Simulation summary

orthorhombic MnFe2Sn3 (Cmmm)
functional: DFT-r2SCAN
bulk modulus: 67 GPa

monoclinic YVF5 (C2/c)
functional: r²SCAN+U
bulk modulus: 94 GPa

tetragonal La5BiTe4 (I4/mmm)
functional: r²SCAN+rVV10
bulk modulus: 59 GPa

CaAgSb (Pnma)
functional: r²SCAN+rVV10
bulk modulus: 59 GPa